DFT results

| Compound | Symmetry | Functional | Remark | Result |
|---|---|---|---|---|
| rhombohedral Al2SeTe2 | R-3m, no. 166 | PBE+D3(BJ) | - | unit cell volume (hexagonal axes, Z = 3) 369.5 Å³ |
| rhombohedral In3Ga2AsBi4 | R3m, no. 160 | r²SCAN+rVV10 | - | unit cell volume (hexagonal axes, Z = 3) 998.1 Å³ |
| CoMoO(PO4) | Imma | r²SCAN+U | - | unit cell volume (Z = 4) 377.9 Å³; volume per atom 11.81 Å³ |
| orthorhombic Ca2MnO3 | Immm, no. 71 | BEEF-vdW | - | unit cell volume 158.6 Å³; number of atoms in the cell 12 |
| tetragonal Ag4Pd4Ge | I4/mmm, no. 139 | HSE12s | - | unit cell volume 292.1 Å³; number of atoms in the cell 18; volume per atom 16.23 Å³ |
| antiperovskite Co3SnC | - | PET-OMat-S (machine-learned potential) | - | unit cell volume 56.61 Å³; number of formula units Z 1 |
| BaSnTi2O6 | Pmm2 | DFT (PBEsol) | - | unit cell volume (Z = 1) 129.9 Å³; volume per atom 12.99 Å³ |
| cubic Li2TlIn | Fm-3m, no. 225 | DFT (PBEsol) | - | unit cell volume 308.5 Å³; number of formula units Z 4 |
| C10F8 | P21/c | rVV10 | - | unit cell volume (Z = 2) 431.4 Å³; volume per atom 11.98 Å³ |
| orthorhombic BaMg2O3 | Immm, no. 71 | rigid-ion Morse (force field) | - | unit cell volume 160.0 Å³; number of formula units Z 2 |
| monoclinic Li4Ti3Sn2O12 | C2/c, no. 15 | HSE06 hybrid DFT | - | unit cell volume (Z = 4) 927.4 Å³ |
| monoclinic PdHf7O16 | Cc, no. 9 | r2SCAN meta-GGA | - | unit cell volume (96 atoms) 1074 Å³ |
| orthorhombic Ga5Al3P8 | Amm2, no. 38 | MACE-MPA-0 (machine-learned potential) | - | unit cell volume 666.9 Å³; number of atoms in the cell 32; volume per atom 20.84 Å³ |
| trigonal Ti2Mo3S10 | P3m1, no. 156 | r2SCAN meta-GGA | - | unit cell volume (15 atoms) 290.1 Å³; volume per atom 19.34 Å³ |
| trigonal BaPBiO6 | P312, no. 149 | r2SCAN meta-GGA | - | unit cell volume (9 atoms) 131.6 Å³ |
| rhombohedral CoNi | R-3m, no. 166 | SevenNet-0 (machine-learned potential) | - | unit cell volume (hexagonal axes) 64.59 Å³; number of formula units Z 3 |
| tetragonal Cs4SrCaMg2Bi4 | I-42m, no. 121 | DFT (PBEsol) | - | unit cell volume 995.0 Å³; number of formula units Z 2; volume per atom 41.46 Å³ |
| orthorhombic ZnGa2GeAsP3 | P2_12_12_1, no. 19 | r2SCAN meta-GGA | - | unit cell volume 661.4 Å³; number of atoms in the cell 32 |
| monoclinic Cs2PbGeSb2 | Cm, no. 8 | r2SCAN meta-GGA | - | unit cell volume 964.7 Å³; number of formula units Z 4 |
| monoclinic V4Pd5Pt3 | C2, no. 5 | DFT (PBEsol) | - | unit cell volume 336.3 Å³; number of atoms in the cell 24 |
| tetragonal PtSiGe | P4/mmm, no. 123 | MACE-MPA-0 (machine-learned potential) | - | unit cell volume (12 atoms) 209.9 Å³; volume per atom 17.50 Å³ |
| orthorhombic NbNi2As3 | Pmc2_1, no. 26 | r²SCAN+rVV10 | - | unit cell volume (Z = 2) 178.3 Å³ |
| α-HGaO2 | Pnma | DFT (PBEsol) | - | unit cell volume (Z = 4) 130.4 Å³ |
| monoclinic Ac(SeO4)Cl | C2/m, no. 12 | r2SCAN meta-GGA | - | unit cell volume (Z = 4) 547.1 Å³ |
| monoclinic WGeSi2O8 | Pm, no. 6 | DFT (PBE) | - | unit cell volume 110.5 Å³; number of formula units Z 1; volume per atom 9.206 Å³ |
| hexagonal SnCu | P6/mmm, no. 191 | PET-OMat-S (machine-learned potential) | - | unit cell volume (6 atoms) 118.2 Å³ |
| monoclinic Li4CdN2 | C2/m, no. 12 | DFT (PBEsol) | doubtful: it relaxed to a cell whose proportions differ from the given one's by over 8% | unit cell volume 152.6 Å³; number of formula units Z 2 |
| orthorhombic Ta2O5 | Cmmm, no. 65 | DFT (PBE) | - | unit cell volume 198.0 Å³; number of atoms in the cell 14; volume per atom 14.15 Å³ |
| tetragonal Nb2W | I4/mmm, no. 139 | rMS-RPBEl | - | unit cell volume 102.4 Å³; number of atoms in the cell 6; volume per atom 17.07 Å³ |
| TiNbGe2As2 | P4mm | r2SCAN meta-GGA | - | unit cell volume (Z = 1) 100.7 Å³ |
| monoclinic SrCaLaNbO6 | Pc, no. 7 | r2SCAN meta-GGA | - | unit cell volume (20 atoms) 282.0 Å³; volume per atom 14.10 Å³ |
| orthorhombic HfZrMo2N4 | Pmm2, no. 25 | SevenNet-0 (machine-learned potential) | - | unit cell volume 88.78 Å³; number of formula units Z 1 |